We ran r²SCAN+rVV10 with HSE06 band edges on Nb at the Th position (NbTh) in thorium nitride iodide in P4/nmm and found that its ZPL of the conduction-band-to-defect transition (initial charge state +1) is 1.90 eV, its d<sub>FC</sub> (electron capture, initial charge state +1) is 0.47 eV, its average phonon energy for electron capture in charge state +1 is 64 meV, its classical energy barrier to non-radiative electron capture by the defect in charge state +1 is 1.07 eV, its photoluminescence peak energy for radiative recombination of a conduction-band electron with the defect in charge state +1 is 1.43 eV and its FWHM at 300 K of the luminescence from electron capture by a centre of charge +1 is 0.45 eV.
We ran DFT (r2SCAN) on the (010) face of LaPt in Cmcm (top layer Pt, then La) and found that its direction-averaged surface stress (tensile positive) is 1.2 N/m.
When Co<sub>3</sub>Ag<sub>2</sub>Cu<sub>2</sub> in Cm (at 10 GPa) is calculated with MVS, the density of electronic states g(E) within roughly 0.2 eV on either side of the Fermi level is 0.703 states/eV per atom, the near-E<sub>F</sub> spin polarization is -64.07 % and the largest on-site spin moment is 1.896 μ_B.
We ran r²SCAN+U, scaled to measurement on Mg<sub>3</sub>Al<sub>14</sub>O<sub>24</sub> in P-3m1 and found that its photoluminescence (PL) emission energy of divalent manganese from r2SCAN with a Hubbard U correction is 2.41 eV.
We ran hybrid DFT (HSE06) on Mg<sub>2</sub>CdZn<sub>2</sub>S<sub>5</sub> in I-4m2 (+3% biaxial strain in the (001) plane, other dimensions held) and found that its calculated minimum direct band gap is 3.145 eV.
We ran DFT (r2SCAN) on Sc2Rh2Ga3Al in Cm and found that its density of states at the Fermi level is 0.59 per eV per atom.
When Cs<sub>2</sub>AgPuI<sub>6</sub> in C2/m is calculated with r²SCAN+rVV10, the hull distance is 0.0 meV per atom, the atomisation energy per atom is 3.09 eV/atom, the density is 5.37 g/cm³ and the formation energy with SOC is -1.355 eV/atom.
We ran optB88-vdW on Zn<sub>4</sub>O<sub>3</sub>S in I-42m (+0.8% uniaxial strain along [110]) and found that its CBM effective mass is 0.15 mₑ.
When Y<sub>4</sub>PdAg in F-43m is calculated with DFT (r2SCAN), the plasma frequency is 1.20 eV, the r.m.s. Fermi speed is 1.32 ×10⁵ m/s and the λ × ρ<sub>0</sub> is 51.6 ×10⁻¹⁶ Ω m².
When BaAu<sub>4</sub>Ga in C2/m is calculated with DFT (r2SCAN), the bare conduction-electron plasma energy E<sub>p</sub> is 3.89 eV, the smallest eigenvalue of the unscreened plasma frequency tensor is 3.62 eV, the −ε<sub>1</sub>/ε<sub>2</sub> at 633 nm is 0.65, the total solar absorptance of an opaque surface is 33 %, the T<sub>lum</sub> (film thickness 10 nm) is 31 % and the width of the photon-energy range with hyperbolic dispersion is 0.00 eV.
When α-SnO in P4/nmm is calculated with r²SCAN+SOC (remark: The undoped crystal's own electrons and holes change the coefficient by 10 μV/K or more up to 10²⁰ per cm³ at 300 K, up to 10²⁰ at 600 K and up to 10²⁰ at 900 K, and the second set's often at heavier doping and lower temperature too. Those values, of which some even have their sign reversed, hang on the gap, and on giving electrons and holes the same relaxation time. r2SCAN usually makes a gap too narrow. HSE06 gives these bands a gap of 0.27 eV), the Seebeck coefficient S<sub>a</sub> of the undoped material at 300 K is -148 μV/K, the Seebeck coefficient S<sub>a</sub> of the undoped material at 600 K is -121 μV/K, the Seebeck coefficient S<sub>a</sub> of the undoped material at 900 K is -109 μV/K, the Seebeck tensor component S<sub>cc</sub> at 300 K without doping is -6 μV/K, the Seebeck tensor component S<sub>cc</sub> at 600 K without doping is -6 μV/K and the Seebeck tensor component S<sub>cc</sub> at 900 K without doping is -7 μV/K.
When Zr<sub>2</sub>PtPd in Amm2 is calculated with DFT (r2SCAN), the volume is 19 A^3/atom.
When HfSnO<sub>4</sub> in Cmmm (temperature: 300) is calculated with hybrid DFT (HSE06), the lattice thermal conductivity along the c axis at 300 K (BTE, HSE06) is 47.67 W/mK.
When a vacancy on the Lu sublattice (VLu) in pyrochlore lutetium stannate (in the growth that favours it most) is calculated with r²SCAN with HSE06 band edges, the defect formation energy ΔH<sub>D</sub>,q (q = +3, E<sub>F</sub> = E<sub>V</sub>) is 4.72 eV, the defect formation energy ΔH<sub>D</sub>,q (q = +2, E<sub>F</sub> = E<sub>V</sub>) is 4.91 eV, the defect formation energy ΔH<sub>D</sub>,q (q = 0, E<sub>F</sub> = E<sub>V</sub>) is 5.86 eV, the defect formation energy ΔH<sub>D</sub>,q (q = -2, E<sub>F</sub> = E<sub>V</sub>) is 8.24 eV and the defect formation energy ΔH<sub>D</sub>,q (q = -3, E<sub>F</sub> = E<sub>V</sub>) is 9.56 eV.
When MnCoRuGe in F-43m is calculated with DFT (r2SCAN), the mean Bader atomic volume of manganese is 10.0 Å³, the mean Bader atomic volume of cobalt is 11.5 Å³, the mean Bader atomic volume of ruthenium is 16.3 Å³ and the mean Bader atomic volume of germanium is 13.2 Å³.
When ZrFe2Sn in Fm-3m is calculated with WC, the E<sub>f</sub> is -0.3 eV/atom.
When the O 1s core level of inverse spinel nickel aluminum oxide in Imma is calculated with r²SCAN+U, the core-level binding energy referenced to the VBM is 529.51 eV.
We ran r²SCAN+SOC on BaLaAgSe<sub>3</sub> in Cmcm and found that its ratio of a-axis electrical conductivity to relaxation time at 900 K without doping is 9.7e-05 ×10¹⁸ per Ω m s, its σ<sub>b</sub>/τ (undoped, 900 K) is 6e-05 ×10¹⁸ per Ω m s and its undoped conductivity σ along lattice vector c divided by scattering time τ at 900 K is 4.6e-05 ×10¹⁸ per Ω m s.
When the (001) face of silicon dioxide in Cc (top layer half a plane of O, then Si, O and O, from the bulk band edges) is calculated with DFT (r2SCAN), the conduction band minimum below the vacuum level is 4.2 eV. Experiment gives SiO2 (phase not stated) a surface electron affinity of 0.9 eV.
When Rb<sub>2</sub>AgFeBr<sub>6</sub> in Fm-3m is calculated with r²SCAN+U+rVV10 shifted to the HSE06 gap, the α<sub>direct</sub> at λ = 589 nm is 0.49 per μm and the theoretical maximum power conversion efficiency of a 0.5 μm thick solar cell from direct absorption is 14.1 %.
We ran r²SCAN+SOC on Ba<sub>2</sub>InV<sub>3</sub>O<sub>11</sub> in P2<sub>1</sub>/c and found that its r2SCAN gap with SOC is 3.55 eV.
When ZrMoSi in I4/mmm is calculated with DFT (r2SCAN), the electric field gradient V<sub>zz</sub> at Zr is -3.89 ×10²¹ V/m², the (V<sub>xx</sub> − V<sub>yy</sub>)/V<sub>zz</sub> at the Zr site is 0.01, the magnitude of e²qQ/h at the Zr site is 16.6 MHz, the highest nuclear quadrupole resonance frequency of zirconium is 4.97 MHz, the electric field gradient V<sub>zz</sub> at Mo is -1.07 ×10²¹ V/m² and the (V<sub>xx</sub> − V<sub>yy</sub>)/V<sub>zz</sub> at the Mo site is 0.56.
When antiperovskite La<sub>3</sub>SnC is calculated with DFT (r2SCAN), the real part of the dielectric function at 633 nm is 6.5 and the ε<sub>2</sub> at 633 nm is 13.
We ran DFT (PBEsol) on CuAl2AsS2 in I-4m2 and found that its volume is 20 A^3/atom.
We ran r²SCAN+rVV10 on hexagonal Co(10-10)/Co<sub>2</sub>B(110) and found that its work of separation W<sub>sep</sub> is 4.88 J/m2, its minimum interfacial distance is 2.28 Å and its contact potential difference is 0.02 eV.
We ran DFT (r2SCAN) on InGaSb<sub>2</sub>O<sub>8</sub> in P-1 and found that its lowest Γ-point phonon frequency excluding acoustic modes (imaginary reported as negative) is 113.9 cm^-1.
We ran DFT (r2SCAN) on the (110) face of ZnRuO<sub>4</sub> in P2/c (top layer O, then O) and found that its Δz of surface O (positive away from the slab center) is 0.12 Å.
When CaPd<sub>2</sub>In<sub>2</sub> in P2<sub>1</sub>/m is calculated with DFT (r2SCAN), the electric field gradient V<sub>zz</sub> at Ca is 4.01 ×10²¹ V/m², the (V<sub>xx</sub> − V<sub>yy</sub>)/V<sub>zz</sub> at the Ca site is 0.22, the magnitude of e²qQ/h at the Ca site is 3.95 MHz and the highest nuclear quadrupole resonance frequency of calcium is 0.843 MHz.
When SnBiAs<sub>2</sub> in R-3m is calculated with r²SCAN+rVV10, the imaginary part of the interband dielectric function at 0.5 eV is 15, the imaginary part of the interband dielectric function at 0.75 eV is 86, the imaginary part of the interband dielectric function at 1 eV is 61, the imaginary part of the interband dielectric function at 1.25 eV is 95, the imaginary part of the interband dielectric function at 1.5 eV is 74 and the imaginary part of the interband dielectric function at 2 eV is 34.
When Sr<sub>4</sub>Mg<sub>3</sub>Pd<sub>2</sub> in C2/m is calculated with DFT (r2SCAN), the spectral position of the reflectivity minimum is 390 nm and the dip reflectance is 40 %.
When Li at the Zn position (Li<sub>Zn</sub>) in CuZn<sub>10</sub>Ga<sub>3</sub>Al<sub>4</sub>TaV<sub>5</sub>N<sub>24</sub> in P1 is calculated with the study of a defect (r²SCAN, along one configuration coordinate), the room-temperature linewidth of the acceptor emission band is 0.28 eV and the total Huang-Rhys (HR) factor of the defect centre is 2.8.
We ran DFT (r2SCAN) on cadmium orthoborate in Pnnm (at 600 K) and found that its κ<sub>lat</sub> is 1.9 W/mK, its k<sub>L</sub> (no isotope scattering) is 2.0 W/mK, its phonon thermal conductivity κ<sub>ph</sub> in grains of size 100 nm is 1.6 W/mK, its lattice thermal diffusivity α<sub>L</sub> is 0.63 mm²/s, its heat capacity at constant volume (C<sub>v</sub>) is 3.07 MJ/(m³ K) and its heat-capacity-weighted anharmonic linewidth (% of frequency) is 6.7.